Simulation summary

* Pt3Al (Pm-3m): DFT-r2SCAN (remark: the crystal is unstable) energy liberated by reaction with solid Al 2.40 eV per Al atom
* Ca1 Cd2 (#74): DFT-r2SCAN energy liberated by reaction with solid Al 0.11 eV per Al atom, first-step mass gain due to Al uptake 6.8 %
* β-zirconium monosilicide (#63): DFT-r2SCAN energy liberated by reaction with solid Al 0.05 eV per Al atom, first-step mass gain due to Al uptake 33.9 %